{"compound": "ZrTa₂Ru₃", "space_group": "P4/mmm", "method": "optB88-vdW", "DOS within ~0.2 eV of EF [states/eV per atom]": 0.859}
{"compound": "La₄AgN", "space_group": "Pmmn", "method": "r²SCAN", "CIELAB lightness L*": 78, "CIE 1976 a* coordinate": -3, "CIELAB b*": 9, "chroma (C*ab)": 10}